{"compound": "rhombohedral CoNi5Pd", "space_group": "R3m", "method": "PET-OMat-S (machine-learned potential)", "formation energy [eV per atom]": 0.05}
{"compound": "In2SeS", "space_group": "P4/nmm", "system": "2 + 2 superlattice", "method": "SG4", "formation energy [eV per atom]": -0.40}
{"compound": "SrTi2Sb2O", "space_group": "P4/mmm", "method": "r²SCAN", "formation energy [eV per atom]": -1.53}
{"compound": "orthorhombic GePdSc", "space_group": "Pnma", "method": "r²SCAN", "formation energy [eV per atom]": -0.96}